Task: estimate the DFT-LDA result for tetragonal SrCo2Ge2 [I4/mmm].
Answer: unit-cell volume 163.6 Å³ and number of formula units Z 2

Task: estimate the r2SCAN+rVV10 result for monoclinic Na3AcBi2S6 [C2/m].
Answer: unit-cell volume 591.1 Å³ and number of formula units Z 2